La8PdGe2 in C2/m
functional: DFT-r2SCAN
magnetic moment per atom: 0.0 Bohr magnetons per atom

cadmium chromium sulfide thiospinel
functional: vdW-DF3-opt2
magnetic moment per atom: 0.9 Bohr magnetons per atom
expt.: saturation moment per atom 0.843 μB (spinel)

PbSb2 in #129
functional: r²SCAN+rVV10
magnetic moment per atom: 0.0 Bohr magnetons per atom

Rb2LiTlBr5 in Cmc21
functional: r²SCAN+rVV10
magnetic moment per atom: 0.0 Bohr magnetons per atom

Pt4Si7 in #194
functional: DFT-r2SCAN
magnetic moment per atom: 0.0 Bohr magnetons per atom

BeRuNOF5 in #2
functional: optB86b-vdW
magnetic moment per atom: 0.0 Bohr magnetons per atom

TiMoRe2 in #139
functional: DFT-r2SCAN
magnetic moment per atom: 0.0 Bohr magnetons per atom

NaOsBr6 in #166, external pressure of 1 GPa
functional: DFT-HSE06
magnetic moment per atom: 0.4 Bohr magnetons per atom

Lu3O4 in #12
functional: r²SCAN+rVV10
magnetic moment per atom: 0.0 Bohr magnetons per atom

Fe2CoPt4Cu in #99
functional: DFT-r2SCAN
magnetic moment per atom: 1.2 Bohr magnetons per atom

In2AlP3 in #44
functional: r²SCAN+rVV10
magnetic moment per atom: 0.0 Bohr magnetons per atom